First-principles data

Within r2SCAN, CoRhSi in Cmcm is found to have a field gradient Vzz (Co) of 1.81 ×10²¹ V/m², a field gradient's asymmetry (Co) of 0.05, a quadrupole coupling size (Co) of 18.3 MHz, a highest NQR line (Co) of 3.93 MHz, a field gradient Vzz (Rh) of -4.49 ×10²¹ V/m² and a field gradient's asymmetry (Rh) of 0.94.

Within r2SCAN, Fe2Si3 in P-3m1 is found to have a field gradient Vzz (Fe) of 0.73 ×10²¹ V/m² and a field gradient's asymmetry (Fe) of 0.00.

Within r2SCAN, Ba2MgCuZn2 in Ibam is found to have a field gradient Vzz (Zn) of 1.98 ×10²¹ V/m², a field gradient's asymmetry (Zn) of 0.85, a quadrupole coupling size (Zn) of 5.84 MHz and a highest NQR line (Zn) of 1.58 MHz.

Within r2SCAN, ScZrAs2 in R-3m is found to have a field gradient Vzz (Sc) of 0.35 ×10²¹ V/m², a field gradient's asymmetry (Sc) of 0.00, a quadrupole coupling size (Sc) of 1.87 MHz, a highest NQR line (Sc) of 0.402 MHz, a field gradient Vzz (Zr) of -1.14 ×10²¹ V/m² and a field gradient's asymmetry (Zr) of 0.00.

U2RhSi3 in P6/mmm was studied in r2SCAN, where its field gradient Vzz (Rh) equals 11.2 ×10²¹ V/m², its field gradient's asymmetry (Rh) equals 0.02, its field gradient Vzz (Si) equals 1.95 ×10²¹ V/m² and its field gradient's asymmetry (Si) equals 0.86.

Sc3NiRh2In3 in P-62m was studied in r2SCAN, where its field gradient Vzz (Sc) equals 2.08 ×10²¹ V/m², its field gradient's asymmetry (Sc) equals 0.14, its quadrupole coupling size (Sc) equals 11.1 MHz, its highest NQR line (Sc) equals 2.37 MHz, its field gradient Vzz (Ni) equals 3.37 ×10²¹ V/m² and its field gradient's asymmetry (Ni) equals 0.00.

Zr6ZnGa5 in Immm was studied in r2SCAN, where its field gradient Vzz (Zn) equals -5.10 ×10²¹ V/m², its field gradient's asymmetry (Zn) equals 0.04, its quadrupole coupling size (Zn) equals 15.1 MHz and its highest NQR line (Zn) equals 4.52 MHz.

RbNbBr3Cl3 in R3m was studied in r²SCAN+rVV10, where its field gradient Vzz (Cl) equals 7.49 ×10²¹ V/m², its field gradient's asymmetry (Cl) equals 0.39, its quadrupole coupling size (Cl) equals 14.8 MHz and its highest NQR line (Cl) equals 7.58 MHz.

Within r²SCAN+rVV10, C8H5F3OS in P2_1/c is found to have a field gradient Vzz (O) of -15.6 ×10²¹ V/m², a field gradient's asymmetry (O) of 0.19, a quadrupole coupling size (O) of 9.63 MHz, a highest NQR line (O) of 2.87 MHz, a field gradient Vzz (S) of 18.0 ×10²¹ V/m² and a field gradient's asymmetry (S) of 0.89.

Within r2SCAN, NbRu2Zn in P4/mmm is found to have a field gradient Vzz (Nb) of 2.21 ×10²¹ V/m², a field gradient's asymmetry (Nb) of 0.00, a quadrupole coupling size (Nb) of 17.1 MHz, a highest NQR line (Nb) of 2.85 MHz, a field gradient Vzz (Ru) of -7.13 ×10²¹ V/m² and a field gradient's asymmetry (Ru) of 0.00.

Within r²SCAN+rVV10, FrSc5Se8 in C2/m is found to have a field gradient Vzz (Fr) of 20.5 ×10²¹ V/m² and a field gradient's asymmetry (Fr) of 0.45.

Within r2SCAN, W2Si in I4/mcm is found to have a field gradient Vzz (W) of -15.0 ×10²¹ V/m², a field gradient's asymmetry (W) of 0.95, a field gradient Vzz (Si) of 3.21 ×10²¹ V/m² and a field gradient's asymmetry (Si) of 0.00.

Within r2SCAN, Sc3Al3C in Fd-3m is found to have a field gradient Vzz (Sc) of -6.02 ×10²¹ V/m², a field gradient's asymmetry (Sc) of 0.11, a quadrupole coupling size (Sc) of 32.0 MHz, a highest NQR line (Sc) of 6.85 MHz, a field gradient Vzz (C) of 0.19 ×10²¹ V/m² and a field gradient's asymmetry (C) of 0.00.

Within r²SCAN+rVV10, Ag2ScInSe4 in I-4 is found to have a field gradient Vzz (Sc) of -0.65 ×10²¹ V/m², a field gradient's asymmetry (Sc) of 0.00, a quadrupole coupling size (Sc) of 3.48 MHz, a highest NQR line (Sc) of 0.746 MHz, a field gradient Vzz (In) of -0.75 ×10²¹ V/m² and a field gradient's asymmetry (In) of 0.00.

Cs3Ba2UTe6 in C2/m was studied in r²SCAN+rVV10, where its field gradient Vzz (Ba) equals 3.65 ×10²¹ V/m², its field gradient's asymmetry (Ba) equals 0.28, its quadrupole coupling size (Ba) equals 20.8 MHz and its highest NQR line (Ba) equals 10.6 MHz.

CoSeS in P2_13 was studied in r2SCAN, where its field gradient Vzz (Co) equals -1.99 ×10²¹ V/m², its field gradient's asymmetry (Co) equals 0.00, its quadrupole coupling size (Co) equals 20.2 MHz, its highest NQR line (Co) equals 4.33 MHz, its field gradient Vzz (Se) equals 37.9 ×10²¹ V/m² and its field gradient's asymmetry (Se) equals 0.00.

Mg2InAl in P4/mmm was studied in r2SCAN, where its field gradient Vzz (Mg) equals 0.08 ×10²¹ V/m², its field gradient's asymmetry (Mg) equals 0.00, its quadrupole coupling size (Mg) equals 0.381 MHz, its highest NQR line (Mg) equals 0.114 MHz, its field gradient Vzz (In) equals -2.93 ×10²¹ V/m² and its field gradient's asymmetry (In) equals 0.00.

Within r2SCAN, Ba2InRuO6 in Fm-3m is found to have a field gradient Vzz (O) of 9.71 ×10²¹ V/m², a field gradient's asymmetry (O) of 0.00, a quadrupole coupling size (O) of 6.01 MHz and a highest NQR line (O) of 1.80 MHz.

NaSrTbCl6 in P-31c was studied in r²SCAN+rVV10, where its field gradient Vzz (Na) equals 0.062 ×10²¹ V/m², its field gradient's asymmetry (Na) equals 0.00, its quadrupole coupling size (Na) equals 0.155 MHz, its highest NQR line (Na) equals 0.078 MHz, its field gradient Vzz (Sr) equals 0.69 ×10²¹ V/m² and its field gradient's asymmetry (Sr) equals 0.00.

Within r2SCAN, BaSrCaWO6 in P222 is found to have a field gradient Vzz (Ca) of 0.198 ×10²¹ V/m², a field gradient's asymmetry (Ca) of 0.96, a quadrupole coupling size (Ca) of 0.195 MHz, a highest NQR line (Ca) of 0.038 MHz, a field gradient Vzz (W) of 1.36 ×10²¹ V/m² and a field gradient's asymmetry (W) of 0.99.

Rb4Sc3USe8 in R-3m was studied in r²SCAN+rVV10, where its field gradient Vzz (Sc) equals 0.70 ×10²¹ V/m², its field gradient's asymmetry (Sc) equals 0.90, its quadrupole coupling size (Sc) equals 3.72 MHz and its highest NQR line (Sc) equals 0.727 MHz.

Within r²SCAN+rVV10, C10H7NS in P-1 is found to have a field gradient Vzz (N) of -7.77 ×10²¹ V/m², a field gradient's asymmetry (N) of 0.30, a quadrupole coupling size (N) of 3.84 MHz, a highest NQR line (N) of 3.17 MHz, a field gradient Vzz (S) of 17.4 ×10²¹ V/m² and a field gradient's asymmetry (S) of 0.74.

Bi3SbSe6 in P2_1/m was studied in r²SCAN+rVV10, where its field gradient Vzz (Sb) equals -16.7 ×10²¹ V/m², its field gradient's asymmetry (Sb) equals 0.14, its quadrupole coupling size (Sb) equals 220 MHz and its highest NQR line (Sb) equals 65.6 MHz.

Cd(NH3)2S in C2/c was studied in r²SCAN+rVV10, where its field gradient Vzz (Cd) equals -11.7 ×10²¹ V/m², its field gradient's asymmetry (Cd) equals 0.13, its field gradient Vzz (N) equals -5.56 ×10²¹ V/m², its field gradient's asymmetry (N) equals 0.11, its quadrupole coupling size (N) equals 2.75 MHz and its highest NQR line (N) equals 2.14 MHz.

Ba2FeInO6 in P4/mmm was studied in r²SCAN+U, where its field gradient Vzz (In) equals 17.1 ×10²¹ V/m², its field gradient's asymmetry (In) equals 0.00, its quadrupole coupling size (In) equals 319 MHz and its highest NQR line (In) equals 53.2 MHz.

Mn3Sn2Ge in P6/mmm was studied in r2SCAN, where its field gradient Vzz (Ge) equals 25.0 ×10²¹ V/m², its field gradient's asymmetry (Ge) equals 0.00, its quadrupole coupling size (Ge) equals 119 MHz and its highest NQR line (Ge) equals 19.8 MHz.

Sr2CoPdO5 in Cmc2_1 was studied in r²SCAN+U, where its field gradient Vzz (Co) equals -3.63 ×10²¹ V/m², its field gradient's asymmetry (Co) equals 0.96, its quadrupole coupling size (Co) equals 36.9 MHz and its highest NQR line (Co) equals 7.13 MHz.

Within r²SCAN+U+rVV10, TlBaMnCl5 in C2/c is found to have a field gradient Vzz (Tl) of 14.2 ×10²¹ V/m², a field gradient's asymmetry (Tl) of 0.45, a field gradient Vzz (Ba) of -9.88 ×10²¹ V/m², a field gradient's asymmetry (Ba) of 0.37, a quadrupole coupling size (Ba) of 56.4 MHz and a highest NQR line (Ba) of 28.8 MHz.

CuInGa3 in P2_1/m was studied in r2SCAN, where its field gradient Vzz (Cu) equals -1.20 ×10²¹ V/m², its field gradient's asymmetry (Cu) equals 0.26, its quadrupole coupling size (Cu) equals 6.40 MHz, its highest NQR line (Cu) equals 3.24 MHz, its field gradient Vzz (In) equals 7.43 ×10²¹ V/m² and its field gradient's asymmetry (In) equals 0.50.

Within r2SCAN, Ta2VCr3 in R-3m is found to have a field gradient Vzz (Ta) of 2.31 ×10²¹ V/m², a field gradient's asymmetry (Ta) of 0.00, a quadrupole coupling size (Ta) of 177 MHz, a highest NQR line (Ta) of 37.9 MHz, a field gradient Vzz (V) of -0.63 ×10²¹ V/m² and a field gradient's asymmetry (V) of 0.00.

Rb2PbCr2O8 in R-3m was studied in r2SCAN, where its field gradient Vzz (Rb) equals -5.20 ×10²¹ V/m², its field gradient's asymmetry (Rb) equals 0.00, its quadrupole coupling size (Rb) equals 16.8 MHz, its highest NQR line (Rb) equals 8.40 MHz, its field gradient Vzz (Pb) equals -22.4 ×10²¹ V/m² and its field gradient's asymmetry (Pb) equals 0.00.

Ca3Ga2Sn4 in C2/m was studied in r2SCAN, where its field gradient Vzz (Ga) equals 4.48 ×10²¹ V/m², its field gradient's asymmetry (Ga) equals 0.74, its quadrupole coupling size (Ga) equals 18.5 MHz and its highest NQR line (Ga) equals 10.1 MHz.